When orthorhombic Pd2PtIn (space group Pmmn) is calculated with r²SCAN, the absorption cross section per unit volume of a small sphere in water from 400 to 700 nm is 20 μm²/μm³ and the absorption cross section per unit volume of a small sphere in water from 700 to 1350 nm is 4.7 μm²/μm³.
When cubic MgTiAu2 (space group Fm-3m) is calculated with r²SCAN, the imaginary part of the interband dielectric function at 3 eV is 11 and the imaginary part of the interband dielectric function at 5 eV is 9.3.
When monoclinic Ra5HO4 (space group C2/m) is calculated with r²SCAN, the O 2p PDOS per atom integrated over occupied states is 5.3, the DOS-weighted average of E − EF over occupied O 2p states is -4.00 eV, the H 1s PDOS per atom integrated over occupied states is 1.6 and the DOS-weighted average of E − EF over occupied H 1s states is -4.79 eV.
When monoclinic Rb3Sr2NpO6 (space group C2/m) is calculated with r2SCAN+U, the electric field gradient (EFG) Vzz at strontium nuclei is 8.85 ×10²¹ V/m², the strontium electric field gradient (EFG) asymmetry parameter is 0.07, the size of the Sr NMR quadrupolar coupling CQ is 65.2 MHz and the maximum strontium nuclear quadrupole resonance (NQR) frequency is 10.9 MHz.
When Ca2MnPt3Ga4 (space group P-4m2) is calculated with r²SCAN, the heat of formation is -0.8 eV/atom.
We ran r²SCAN on trigonal Sm2HfN3 (space group P-3m1) and found that its density is 10.10 g/cm^3, its energy relative to competing phases is 14 meV/atom and its density of states at the Fermi level is 0.18 per eV per atom.
When orthorhombic ScZr2Fe (space group Imm2) is calculated with r²SCAN, the Sc 3d projected DOS at the Fermi level (states/eV per Sc atom) is 0.58, the Zr 4d projected DOS at the Fermi level (states/eV per Zr atom) is 0.63 and the Fe 3d projected DOS at the Fermi level (states/eV per Fe atom) is 0.44.
We ran r2SCAN+rVV10 shifted to the HSE06 gap on C4H8AgFN8 (space group P-1) and found that its index of refraction at 589 nm along a principal axis tilted 49° from b is 1.59, its n (λ = 589 nm, E at 46° to c) is 1.67 and its RI at 589 nm (vibration direction 30° from a) is 2.07.
We ran r²SCAN on La3Cu2Sn3 (space group Cmcm) and found that its heat of formation is -0.7 eV/atom.
When monoclinic CsSc5S8 (space group C2/m) (at T = 600 K) is calculated with r²SCAN, the κL is 1.5 W/m·K, the phonon thermal conductivity of the isotopically pure crystal is 1.5 W/m·K, the lattice contribution to the thermal conductivity with 100 nm grains is 1.3 W/m·K, the phononic thermal diffusivity is 0.85 mm²/s, the volumetric specific heat at constant volume is 1.74 MJ/(m³ K) and the heat-capacity-weighted mean anharmonic linewidth relative to frequency (%) is 4.3.
We ran r²SCAN on monoclinic Ba2Sr6In (space group Pm) and found that its net spin moment is 0.0 Bohr magnetons per atom.
We ran G0W0 from r2SCAN on Pb4InTe5 (space group I4/mmm) and found that its quasiparticle band narrowing at the Fermi energy (G₀W₀ on top of r²SCAN) is -5 %, its occupied band width W_occ (G0W0 starting from r²SCAN) is 5.94 eV and its G0W0 quasiparticle weight at the Fermi level (r2SCAN starting point) is 0.732.